DFT results

[r2SCAN+D4] SrCaNCl in P63mc: unit cell volume (Z = 2) = 166.1 Å³